{"formula": "monoclinic Ag3Br6Gd", "sg": "C2, no. 5", "xc": "r2SCAN+rVV10", "convex hull distance ΔE_hull [meV/atom]": 24, "E_coh [eV per atom]": 3.35, "mass density [g/cm3]": 5.71}